crystal; space group; method; remark; result
Ca4HgPb2; R-3m; SevenNet-l3i5 (machine-learned potential); -; "volume of the conventional unit cell (hexagonal axes) 690.3 Å³; number of formula units Z 3; volume per atom 32.87 Å³"
Mg4Te3S; Cm; SCAN+rVV10; -; "volume of the conventional unit cell 483.6 Å³; number of formula units Z 2; volume per atom 30.22 Å³"
Fr2RbPuCl6; Fm-3m; r2SCAN+U; -; "volume of the conventional unit cell 1572 Å³; number of formula units Z 4; volume per atom 39.30 Å³"
TlNaO; P4/nmm; MACE-MPA-0 (machine-learned potential); doubtful; volume of the conventional unit cell (6 atoms) 129.5 Å³
AlB2-type ScB2; P6/mmm; CHGNet 0.3.0 (machine-learned potential); -; "volume of the conventional unit cell 30.39 Å³; number of atoms in the cell 3"
Pt2CoAl3; P4/mmm; DFT (r2SCAN); -; "volume of the conventional unit cell 79.91 Å³; number of formula units Z 1; volume per atom 13.32 Å³"
Mg2Zn3S5; I-4m2; PET-OMAD-S (machine-learned potential); -; "volume of the conventional unit cell 410.1 Å³; number of formula units Z 2"
CsVCl3; P63/mmc; DFT (r2SCAN); doubtful: the run may have ended in a false, metastable or unconverged electronic or spin state; volume of the conventional unit cell (10 atoms) 269.1 Å³
CoPtCu6; P-6m2; EAM (force field); -; volume of the conventional unit cell (Z = 1) 93.25 Å³
Ag2CuAlS4; I-4; PET-MAD-S 1.6 (machine-learned potential); -; "volume of the conventional unit cell 329.8 Å³; number of atoms in the cell 16"
HfTaZr2Ge2; P4mm; DFT-LDA; -; "volume of the conventional unit cell 108.3 Å³; number of atoms in the cell 6; volume per atom 18.05 Å³"
VNbSe4; P-6m2; PBE+D3(BJ); -; "volume of the conventional unit cell (Z = 1) 121.3 Å³; volume per atom 20.22 Å³"
LaRhIrSnP; P4/nmm; DFT (r2SCAN); -; "volume of the conventional unit cell 188.5 Å³; number of atoms in the cell 10; volume per atom 18.85 Å³"
epsilon-HfH2; I4/mmm; DFT (PBE); -; "volume of the conventional unit cell 52.45 Å³; number of formula units Z 2"
Zr4GeC2Se; P-6m2; DFT (PBEsol); -; "volume of the conventional unit cell (Z = 1) 128.6 Å³; volume per atom 16.08 Å³"
InGaMgO4; R3m; DFT (r2SCAN); -; "volume of the conventional unit cell (hexagonal axes) 244.7 Å³; number of atoms in the cell 21"
W4O11Te2; I4/mmm; DFT (r2SCAN); -; "volume of the conventional unit cell 543.7 Å³; number of atoms in the cell 34"
Li3ScTa2Ir3Ga2As; Imm2; hybrid DFT (HSE06); -; "volume of the conventional unit cell 347.8 Å³; number of atoms in the cell 24"
TlGaAlP3; P3m1; vdW-DF-cx; -; volume of the conventional unit cell (Z = 1) 135.2 Å³
CoNi; R-3m; DFT (PBEsol); -; "volume of the conventional unit cell (hexagonal axes) 62.30 Å³; number of formula units Z 3"
PtSnSe; Pca21; DFT (r2SCAN); -; "volume of the conventional unit cell (12 atoms) 252.3 Å³; volume per atom 21.02 Å³"
B2 AlPt; Pm-3m; DFT (r2SCAN); -; volume of the conventional unit cell (2 atoms) 28.81 Å³
GdBO3; Pnma; r2SCAN+rVV10; -; "volume of the conventional unit cell 218.8 Å³; number of atoms in the cell 20"
SrPtTeO6; P312; DFT (PBEsol); -; "volume of the conventional unit cell 127.3 Å³; number of atoms in the cell 9"